Calculated properties

Within DFT (r2SCAN), Ag3OsI2F6 (#12) is found to have an Os spin moment magnitude (with SOC) of 1.35 μ_B. LiGaAs4 (F222) was studied in r2SCAN+rVV10 with independent particles and G0W0's gap, at 589 nm, where its refractive-index anisotropy Δn at 589 nm (when below the direct energy gap) equals 0.740 and its sub-direct-gap refractive index n(589 nm) equals 4.05. A Zn vacancy (V$_{\mathrm{Zn}}$) in double perovskite La$_2$ZnPtO$_6$ was studied in r2SCAN with HSE06 band edges (remark: further charges may be stable), where its (-/2-) CTL above the VBM equals 0.58 eV and its (-/2-) CTL below the CBM equals 2.77 eV. PbVF$_7$ (No. 2) was studied in r2SCAN+rVV10, where its effective electron mass at 14° to the a* axis equals 16 m0 and its electron effective mass along a direction 15° from [001] equals 20 m0. Within DFT (r2SCAN), AcPd$_2$Al$_3$ (No. 191) is found to have a spectral position of the reflectivity minimum of 720 nm and a reflectance at the local minimum of the reflection spectrum of 54 %. Within SevenNet-0 (machine-learned potential), Zr6Ge2N (P-31m) is found to have a formation energy from the elements of -0.48 eV/atom. Within DFT (r2SCAN), Sr2Sb2O2S3 (C2/m) is found to have a shortest Sb–O bond length of 1.95 angstrom, a shortest Sr–O bond length of 2.45 angstrom and a shortest Sb–S bond length of 2.71 angstrom. half-Heusler TiPdSn (No. 216) was studied in DFT (r2SCAN), where its formation energy from the elements equals -0.64 eV/atom. Mg$_4$RhAu$_2$ (No. 166) was studied in DFT (r2SCAN), where its rhodium electric field gradient (V$_{zz}$) equals -1.66 ×10²¹ V/m² and its electric field gradient asymmetry η at the rhodium nucleus equals 0.00. Within DFT (r2SCAN), LaCu$_2$Au$_4$ (No. 139) is found to have an unscreened plasma frequency of 4.49 eV, a Fermi velocity v$_F$ (rms) of 5.06 ×10⁵ m/s, a product of electrical resistivity ρ and carrier mean free path λ of 13.8 ×10⁻¹⁶ Ω m², a ħω_p,min of 4.37 eV, a max. plasma freq. of 4.55 eV and a resistivity × MFP along the best axis of 12.6 ×10⁻¹⁶ Ω m². Within DFT (r2SCAN), ScFe$_2$Ir$_4$Zn (No. 123) is found to have a ρ$_{calc}$ of 14.44 g/cm^3, a formation energy ΔE$_{cp}$ relative to the most competing phases of 44 meV per atom, a cohesive energy E$_c$ of 5.83 eV/atom and a Fermi-level density of states of 0.19 per eV per atom. Within DFT (r2SCAN), BaWTeO$_5$F$_2$ (No. 14) (temperature: 300 K) is found to have a frequency at 50% cumulative lattice thermal conductivity for 100 nm grains of 43 cm^-1 and a frequency at 90% cumulative lattice thermal conductivity for 100 nm grains of 390 cm^-1. Cu$_2$InGaSe$_4$ (No. 82) (temperature: 300 K) was studied in DFT (r2SCAN), where its cubic anharmonic force as a percentage of the harmonic force at classical thermal displacements equals 22, its % of heat-carrying phonon scattering from 4ph processes equals 15 and its Wigner coherence term as a percentage of total κ$_L$ equals 2. Within r2SCAN+rVV10, RbMnP (No. 129) is found to have a net spin moment of 0.00 μB/atom. Within r2SCAN+U shifted to the HSE06 gap, Ce2OCl3 (C2/m) is found to have a refractive index at 589 nm at 47° to the c axis of 1.79, a refractive index n$_b$ at 589 nm of 1.38 and a n (λ = 589 nm, E at 20° to a) of 2.42. Within r2SCAN+U shifted to the HSE06 gap, Ba$_2$LaMoO$_6$ (No. 12) is found to have a theoretical absorption edge offset above E$_g$ of 1.71 eV, a threshold energy for direct absorption of 10 per micrometer of 3.16 eV, a direct absorption coefficient at 589 nm of 0.22 per μm and an ideal solar cell efficiency for a 0.5 μm thick absorber with direct absorption only of 5.7 %. Within r2SCAN+U+rVV10, CoO$_2$ (No. 12) is found to have a first-order pressure coefficient of the electronic gap of -31.5 meV/GPa, a theoretical derivative of the band gap with respect to ln V of 1.50 eV, a theoretical dE_g^dir/d ln V of 0.71 eV, a log-log slope of magnetic moment versus volume of 0.25 and a K of 47.6 GPa. Within r2SCAN with HSE06 band edges, a Li dopant on a Zn site (Li$_{\mathrm{Zn}}$) in BeZnGe$_2$As$_4$ (No. 121) is found to have a (0/-) CTL above the VBM of 0.02 eV and a (0/-) CTL below the CBM of 0.44 eV. Within DFT (r2SCAN), La$_2$AgAu$_4$Zn$_3$ (No. 115) is found to have an imaginary part of the interband dielectric function at 3 eV of 7.5 and an imaginary part of the interband dielectric function at 5 eV of 6.8. Within DFT (r2SCAN), HfTi$_4$Os (No. 12) is found to have a real part of the dielectric function at 633 nm of 9.7 and an ε″(633 nm) of 23. Holes in KCa(CO3)F (P-6m2) was studied in r2SCAN + SOC, where its peak τ-scaled power factor σS²/τ at 300 K equals 13 ×10¹⁰ W/(m K² s), its peak τ-scaled power factor σS²/τ at 600 K equals 23 ×10¹⁰ W/(m K² s) and its peak τ-scaled power factor σS²/τ at 900 K equals 31 ×10¹⁰ W/(m K² s). Y$_2$Sc$_3$S$_7$ (No. 12) was studied in DFT (r2SCAN), where its yttrium electric field gradient (V$_{zz}$) equals 4.97 ×10²¹ V/m² and its electric field gradient asymmetry η at the yttrium nucleus equals 0.88. Within r2SCAN + SOC, C$_6$H$_2$CaO$_4$S (No. 57) is found to have a valence-band spin-splitting energy of 0.00 meV, a valence-band linear Rashba/Dresselhaus spin-splitting coefficient of 0.00 eV Å, a magnitude of the conduction-band spin splitting of 0.00 meV and a CB spin-splitting coefficient α of 0.00 eV Å. Within DFT (r2SCAN), La$_2$Ir$_3$CuGa$_4$ (No. 115) is found to have a formation energy from the elements of -0.70 eV/atom. Within DFT (r2SCAN), double perovskite LiPr$_2$OsO$_6$ (temperature: 600 K) is found to have a lattice thermal conductivity along the a axis of 2.0 W m⁻¹ K⁻¹, a κ$_L$,b of 1.6 W m⁻¹ K⁻¹ and a c-axis lattice thermal conductivity of 2.2 W m⁻¹ K⁻¹. The (110) surface of La3CrS6 (Pnnm) was studied in DFT (r2SCAN) (remark: may be polar), where its surface energy per unit area equals 0.84 J/m2. Within hybrid DFT (HSE06), Ni$_3$CuAl$_4$ (No. 123) is found to have a lowest ω$_{opt}$(Γ) (< 0 if imaginary) of 109.5 cm^-1. Within DFT (r2SCAN), CuZn$_2$AlSe$_4$ (No. 121) is found to have a Pugh's ductility index (B/G) of 2.22, a speed of sound (longitudinal) of 4.66 km/s, a transverse elastic wave velocity v$_t$ of 2.47 km/s, an average speed of sound of 2.77 km/s, a Debye temperature θ$_D$ of 293 K and a theoretical minimum κ$_L$ of 0.68 W m⁻¹ K⁻¹. Y$_3$RuGa$_3$Sn$_2$ (No. 189) was studied in DFT (r2SCAN), where its C$_{abs}$/V of a small sphere in water (400–700 nm) equals 9.7 μm²/μm³ and its C$_{abs}$/V of a small sphere in water (700–1350 nm) equals 3.6 μm²/μm³. Li6CaAmO6 (P-31c) was studied in DFT (r2SCAN), where its formation energy relative to the convex hull equals 39 meV per atom, its cohesive energy E$_c$ equals 4.56 eV/atom, its ρ$_{calc}$ equals 4.58 g/cm^3 and its formation energy E$_f$ calculated with spin–orbit coupling (SOC) equals -2.381 eV/atom. Within DFT (r2SCAN), Na$_3$Li$_3$HgCl$_8$ (No. 166) is found to have a shortest Li–Cl bond length of 2.62 angstrom, a shortest Hg–Cl bond length of 2.68 angstrom and a shortest Na–Cl bond length of 2.78 angstrom. Cmcm CrB(010) on C2/m BiS2(10-1) was studied in r2SCAN+rVV10 (remark: this method failed a lab check: work of separation), where its work of separation equals 2.98 J/m2.